DFT results

| Crystal | Symmetry | Theory | Result |
|---|---|---|---|
| CdMg2C3N6 | C2/m | DFT (LDA) | volume of the unit cell (24 atoms) 268.9 Å³ |
| Ge7Si | P3m1 | Tersoff (force field) | volume of the unit cell (8 atoms) 178.2 Å³ |
| Li2MgGeTe4 | I-4 | DFT (PBEsol) | volume of the unit cell (16 atoms) 490.9 Å³; volume per atom 30.68 Å³ |
| BiMgRb | P4/nmm | PBEsol0 | volume of the unit cell 208.4 Å³; number of atoms in the cell 6 |
| Mo2IrRh | Cmmm | MS-PBEl | volume of the unit cell 116.2 Å³; number of formula units Z 2 |
| GaScO3 | Cm | DFT (r2SCAN) | volume of the unit cell 226.3 Å³; number of formula units Z 4 |
| AgLaLi2I6 | P-3m1 | DFT (PBEsol) | volume of the unit cell 505.8 Å³; number of formula units Z 1 |
| germania (GeO2) | Ima2 | PET-OMAD-S+D3(BJ) (machine-learned potential) | volume of the unit cell (24 atoms) 445.0 Å³ |